Calculated properties

Calculations on IrSn2 on ZnO(000-1) with r2SCAN with HSE06 band edges (remark: this method failed its lab check) yield a Schottky barrier Φ<sub>n</sub> of 0.82 eV and a Schottky barrier Φ<sub>p</sub> of 1.68 eV.
With r2SCAN with HSE06 band edges, we obtain for Cd/GaN(10-10) (remark: this method failed its lab check) a Schottky barrier Φ<sub>n</sub> of 1.02 eV and a Schottky barrier Φ<sub>p</sub> of 2.14 eV.
With r2SCAN+rVV10 with HSE06 band edges, we obtain for Ag<sub>2</sub>O(110) covered by Nb<sub>4</sub>O<sub>5</sub>(100) (remark: this method failed a lab check: a barrier's change between two metals on one substrate) a Schottky barrier Φ<sub>n</sub> of -0.0234 eV and a Schottky barrier Φ<sub>p</sub> of 1.05 eV.
With r2SCAN+rVV10 with HSE06 band edges, we obtain for CaPtF<sub>6</sub>(01-12) covered by YCu<sub>5</sub>(10-10) (remark: this method failed a lab check: a barrier's change between two metals on one substrate) a Schottky barrier Φ<sub>n</sub> of 1.18 eV and a Schottky barrier Φ<sub>p</sub> of 3.46 eV.
Calculations on Nb5Si3 on Si(001), with segregated Zn with r2SCAN with HSE06 band edges (remark: this method failed its lab check) yield a Schottky barrier Φ<sub>n</sub> of 0.42 eV and a Schottky barrier Φ<sub>p</sub> of 0.70 eV.
Calculations on Pb(111)/Al<sub>2</sub>O<sub>3</sub>(0001) (corundum structure) with r2SCAN+rVV10 with HSE06 band edges yield a Schottky barrier Φ<sub>n</sub> of 5.01 eV.
Calculations on Fm-3m Pt(100) on Cmme Pb2OClF(010) with r2SCAN+rVV10 with HSE06 band edges (remark: this method failed a lab check: a barrier's change between two metals on one substrate) yield a Schottky barrier Φ<sub>n</sub> of 1.53 eV and a Schottky barrier Φ<sub>p</sub> of 1.81 eV.
Calculations on Li/Si(110) with r2SCAN with HSE06 band edges yield a Schottky barrier Φ<sub>n</sub> of 0.29 eV and a Schottky barrier Φ<sub>p</sub> of 0.83 eV.
Calculations on the HfTe<sub>2</sub>/1L-SnS contact with r2SCAN+rVV10 with HSE06 band edges (remark: this method failed a lab check: a barrier's change between two contacts, against spectra) yield a Schottky barrier Φ<sub>n</sub> of 1.73 eV and a Schottky barrier Φ<sub>p</sub> of 0.406 eV.
Calculations on NbC on β-Ga2O3(001) with r2SCAN with HSE06 band edges (remark: this method failed its lab check) yield a Schottky barrier Φ<sub>n</sub> of 0.15 eV and a Schottky barrier Φ<sub>p</sub> of 4.03 eV.
With r2SCAN+rVV10 with HSE06 band edges, we obtain for SrHfO<sub>3</sub>(010) covered by ZrRh<sub>3</sub>(100) (remark: this method failed a lab check: a barrier's change between two metals on one substrate) a Schottky barrier Φ<sub>n</sub> of 2.28 eV and a Schottky barrier Φ<sub>p</sub> of 3.46 eV.
With r2SCAN with hybrid band edges, we obtain for amorphous Ba0.7Si0.3O0.95N0.24 on GaN (remark: a learned potential made the glass; this method failed a lab check: barrier for electrons) a conduction band discontinuity ΔE<sub>c</sub> (positive if higher in Ba<sub>0.7</sub>Si<sub>0.3</sub>O<sub>0.95</sub>N<sub>0.24</sub>) of 0.981 eV.
Calculations on Zr<sub>3</sub>In/GaN(000-1) with r2SCAN with HSE06 band edges (remark: this method failed its lab check) yield a Schottky barrier Φ<sub>n</sub> of 0.10 eV and a Schottky barrier Φ<sub>p</sub> of 3.05 eV.
With r2SCAN+rVV10 with HSE06 band edges, we obtain for Ta(110)/TiO<sub>2</sub>(101) (rutile structure) a Schottky barrier Φ<sub>n</sub> of 0.416 eV.
With r2SCAN+rVV10 with HSE06 band edges, we obtain for Au(111) on TiO2(101) (anatase structure) a Schottky barrier Φ<sub>n</sub> of 0.37 eV. In experiments on Au on TiO2, the Schottky barrier for electrons is 1 eV (film, approximate, air pressure lowered to 40 mbar, current-voltage).
Calculations on BaS(100) covered by Re(0001), fit 2 with r2SCAN+rVV10 with HSE06 band edges (remark: this method failed a lab check: a barrier's change between two metals on one substrate) yield a Schottky barrier Φ<sub>n</sub> of 0.120 eV and a Schottky barrier Φ<sub>p</sub> of 2.95 eV.